Calculated properties

r²SCAN gives BiAlCrO6 [P42nm] a n(Cr 3d) per atom summed over filled states of 3.9, a Cr 3d-band center vs. VBM (occupied states) of -2.98 eV, a n(O 2p) per atom summed over filled states of 5.0 and an O 2p-band center vs. VBM (occupied states) of -3.18 eV.

r2SCAN+rVV10 predicts that a neutral Ge-on-Sr antisite in Sr2MnGe2O7 [P-421m] (48-atom cell, from the pure elements) (remark: doubtful: it includes the strain energy of another functional's geometry) has a defect formation energy of 5.63 eV.

HSE06 gives NaVOF4·H2O [Pna21] a theoretical bandgap of 5.16 eV.

rev-vdW-DF2 gives Rh$_{3}$Sn [No. 221] an electronic density of states near the Fermi level (within about 0.2 eV) of 1.087 states/eV per atom, an avg. Fermi velocity v$_{F}$ of 3.150 10⁵ m/s, a shear modulus (VRH average) of 66.16 GPa, an isotropic Young's modulus in the Voigt–Reuss–Hill (VRH) scheme of 180.0 GPa, a single-crystal elastic constant C11 of 252.5 GPa and a single-crystal elastic constant C12 of 195.5 GPa.

HSE06 predicts that LaAgTeS(0001) [No. 166] (Ag-terminated, with Te beneath, from the bulk band edges) has a surface electron affinity of 3.22 eV.

PET-MAD-S 1.6 (machine-learned potential) predicts that In$_{2}$Ga$_{4}$AlP$_{7}$ [No. 44] (remark: without LO-TO splitting) has a highest Γ-point phonon frequency of 447 cm-1.

r2SCAN + SOC gives electrons in AgMgGaSe$_{3}$ [No. 8] (remark: The undoped crystal's own electrons and holes change the coefficient by 10 μV/K or more up to 10¹⁸ per cm³ at 900 K, and the second set's often at heavier doping and lower temperature too. Those values hang on the gap, and on giving electrons and holes the same relaxation time. r2SCAN usually makes a gap too narrow. HSE06 gives these bands a gap of 1.30 eV) a maximum PF/τ at 300 K of 1.6 ×10¹⁰ W/(m K² s), a maximum PF/τ at 600 K of 8.9 ×10¹⁰ W/(m K² s) and a maximum PF/τ at 900 K of 21 ×10¹⁰ W/(m K² s).

r²SCAN gives NbFe$_{2}$In [No. 225] a lowest q = 0 optical phonon frequency ν$_{opt}$ (minus sign if imaginary) of 196.4 cm-1.

r2SCAN+D3(BJ) predicts that an Al dopant on an In site ($\mathrm{Al_{In}}$) (site 1 of 2) in ordered In$_{0.5}$Ga$_{0.5}$As [No. 25] (1/6 substitution) has an energy of substitution of -0.53 eV.

r²SCAN gives Ba$_{4}$ZrN$_{4}$ [No. 2] a main component V$_{zz}$ of the EFG tensor at Zr of -7.80 ×10²¹ V/m², an asymmetry parameter of the electric field gradient at Zr of 0.63, a modulus of the zirconium nuclear quadrupole coupling e²Qq/h of 33.2 MHz and a maximum zirconium nuclear quadrupole resonance (NQR) frequency of 9.34 MHz.

HSE06 predicts that a Nb dopant on a W site ($\mathrm{Nb_{W}}$) in Ra$_{2}$ScWO$_{6}$ [No. 225] (1/4 substitution) has an electronic density of states near the Fermi level (within about 0.4 eV) of 0.227 states/eV per atom.

r2SCAN+U predicts that BaCo(AsO4)2 [R-3] has a theoretical E$_{g}$ (direct) of 1.58 eV.

r²SCAN gives Sc$_{3}$InS [No. 62] a mean atomic volume of 21.3 Å³/atom.

r²SCAN predicts that Sr2RhGa7 [P-4m2] has an unscreened free-electron (Drude) plasma energy of 4.72 eV, a minimum Drude plasma frequency over polarization directions of 3.56 eV, a position of the lowest plasmon resonance of 13.17 eV, a plasmonic quality factor −ε$_{1}$/ε$_{2}$ at 633 nm of 0.00, a total solar absorptance of an opaque surface of 39 % and a VLT (10 nm film) of 18 %.

r²SCAN predicts that CaCu$_{4}$Si$_{2}$ [No. 65] has an elastic stiffness constant C$_{11}$ of 205 GPa, an elastic stiffness constant C$_{12}$ of 90.0 GPa, an elastic stiffness constant C$_{13}$ of 27.2 GPa, an elastic stiffness constant C$_{22}$ of 175 GPa, an elastic stiffness constant C$_{23}$ of 86.9 GPa and an elastic stiffness constant C$_{33}$ of 199 GPa.

r²SCAN gives BaIr$_{2}$In$_{9}$ [No. 191] a ρ(300 K) of 33.0 μΩ cm.

HSE06 gives MnSnBr$_{6}$ [No. 148] a largest on-site spin moment of 4.665 Bohr magnetons.

r2SCAN+rVV10 predicts that S4N2 [P42nm] has a net spin moment of 0.00 Bohr magnetons per atom.

r2SCAN+D3(BJ) predicts that HfTi$_{2}$SnS$_{8}$ [No. 156] has a theoretical maximum gap around the Fermi energy of 0.594 eV and a theoretical HOMO-LUMO gap of 0.594 eV.

r2SCAN + SOC predicts that K$_{5}$AuAs$_{2}$ [No. 194] has a valence-band spin splitting of 0.00 meV, a spin-splitting coefficient α$_{VB}$ of 0.00 eV Å, a SOC-induced conduction-band spin splitting of 0.00 meV and a spin-splitting coefficient α$_{CB}$ of 0.00 eV Å.

r2SCAN with HSE06 band edges gives H in an interstitial position ($\mathrm{H_{i}}$) in GaVO$_{4}$ [No. 63] an unpaired electron number in the q = +1 state of 0.00 and an unpaired electron number in the q = 0 state of 1.

r2SCAN + SOC predicts that electrons in BaAsS$_{2}$ [No. 14] has a Seebeck coefficient S at T = 600 K and doping concentration 1e+18 cm⁻³ of -619 μV/K, a Seebeck coefficient S at T = 600 K and doping concentration 1e+19 cm⁻³ of -421 μV/K, a Seebeck coefficient S at T = 600 K and doping concentration 1e+20 cm⁻³ of -226 μV/K and a Seebeck coefficient S at T = 600 K and doping concentration 1e+21 cm⁻³ of -65 μV/K.

r²SCAN predicts that V$_{4}$Al$_{23}$ [No. 194] has a mean atomic volume of 15.8 Å³/atom.

r²SCAN gives ScZnGa [P-6m2] a n(Ga 4p) per atom summed over filled states of 3.0 and an occupied Ga 4p band center relative to the Fermi level of -2.80 eV.